Computed values

ScFe6Ga6 (space group Immm) by DFT-r2SCAN -> bulk elastic modulus 131 GPa
rhombohedral InCrS3 (space group R-3), temperature: 300 by Boltzmann equation in r2SCAN (remark: without scattering by spins) -> average lattice thermal conductivity at 300 K (r2SCAN) 5 W/(m·K), lowest directional κL at 300 K (r2SCAN, phonon BTE) 4.78 W/(m·K), κL anisotropy (max/min) at 300 K from the r²SCAN phonon BTE 1.11
monoclinic FeGeF4 (space group C2/c) by DFT-HSE06 -> theoretical min. direct gap 3.62 eV
Cs2Pt4SeS5 (space group Cm) by DFT-PBEsol (remark: doubtful: two programs disagree under PBEsol) -> harmonic mean of the directional hole effective masses 1.273 mₑ